DFT results

Task: estimate the harmonic phonons in HSE06 (with PBEsol+U's Born charges) result for AgV2O6 in P-1.
Answer: lattice vibrational entropy at 298 K from HSE06 harmonic phonons 180.9 J/(mol K), heat capacity at 298 K in the harmonic approximation (HSE06) 163.8 J/(mol K), upper-to-lower edge frequency ratio of the lowest phonon band gap (HSE06, 1 if no gap) 1.07, HSE06 hybrid-functional frequency of the top Gamma-point mode excluding the LO shift 1012 cm-1, largest imaginary phonon frequency (HSE06, given as negative, 0 if none) 0 cm-1 and lowest ω_opt(Γ) from HSE06 (< 0 if imaginary) 93 cm-1